Calculated properties

crystal & space group & functional & S at 298.15 K [J/(mol K)] \\
\hline
Cd₂STe & P3m1, No. 156 & PBEsol & 170.68 \\